Computed values

r²SCAN run on TiTaFeIr (F-43m) finished: reflectance (450 nm) = 52 %, reflectance (550 nm) = 51 %, reflectance (633 nm) = 56 %, reflectance (650 nm) = 57 %
r²SCAN run on NbCo2Rh (P4/mmm) finished: reflectance (450 nm) = 66 %, reflectance (550 nm) = 65 %, reflectance (633 nm) = 66 %, reflectance (650 nm) = 66 %